| crystal | symmetry | case | functional | remark | result |
|---|---|---|---|---|---|
| Pt2NiSc4 | R-3m | - | r2SCAN meta-GGA | - | V/N 18.9 Å3/atom |
| GaMn | Pmma | - | r2SCAN meta-GGA | - | modulus of elasticity in shear 61 GPa; modulus of elasticity 151 GPa |
| Al6Ga2Mn | P-62m | - | PET-OMat-S (machine-learned potential) | - | formation energy from the elements -0.09 eV/atom |
| LuTaO4 | I41/a | - | r2SCAN meta-GGA | doubtful: two programs disagree under PBEsol | average nearest-neighbor distance ⟨d_NN⟩ 1.948 angstrom |
| PbSbO2I | P21/m | - | MACE-MPA-0 (machine-learned potential) | without LO-TO splitting | highest Γ-point phonon frequency 538 1/cm |
| amorphous La2Si2O7 | - | H on O's site | HSE06 hybrid DFT | this method failed its lab check; a learned potential made the glass | σ[ε(+1/0)] over sites, level referenced to the VBM 0.37 eV; σ[ε(0/-1)] over sites, level referenced to the VBM 0.47 eV; σ[ε(+1/-1)] over sites, level referenced to the VBM 0.40 eV |
| Al2CuNi | P-6m2 | - | HSE06 hybrid DFT | - | V/N 13.0 Å3/atom |
| Cu3MgLa3 | Cmcm | - | r2SCAN meta-GGA | - | ε″ (interband, 3 eV) 7.3; ε″ (interband, 5 eV) 5.2 |
| YMo6Se4S4 | P1 | - | r2SCAN meta-GGA | - | resistivity × MFP, worst axis 105 ×10⁻¹⁶ Ω m² |
| HfFeSi2 | Immm | - | r2SCAN meta-GGA | - | elastic tensor component C44 126 GPa; elastic tensor component C55 102 GPa; elastic tensor component C66 107 GPa |
| ordered PbSe0.75Te0.25 | Pmmm | - | HSE06 hybrid DFT | doubtful: it includes the strain energy of another functional's geometry | energy difference ΔE with respect to the Imm2 ordered configuration -1.577 meV atom⁻¹ |
| CoZn3O4 | Pmn21 | - | r2SCAN+U | - | effective mass of holes in the b direction 6.2 m_e; m_h* (∥ a) 8.1 m_e; c-axis hole effective mass 9.1 m_e |
| C6H16N4O6 | P21/c | - | r2SCAN+rVV10 | - | effective electron mass at 8° to the ab-plane normal 20 m_e; electron effective mass along b 29 m_e; m_e* (8° from [100]) 44 m_e |
| GaBe2CuTe4 | I-4 | - | r2SCAN+rVV10 | - | V/N 24.5 Å3/atom |
| CaSrSeS | R3m | - | r2SCAN+rVV10 | - | slope of E_g versus pressure -43.2 meV/GPa; theoretical volumetric deformation potential of the energy gap 2.33 eV; theoretical derivative of the smallest direct gap with respect to ln V 1.65 eV; bulk modulus (K) 54.0 GPa |
| C14H8Se2 | P21/c | - | r2SCAN+rVV10 | - | nearest-neighbour bond length d(C–H) 1.08 angstrom; shortest C–C bond length 1.38 angstrom; nearest-neighbour bond length d(C–Se) 1.88 angstrom |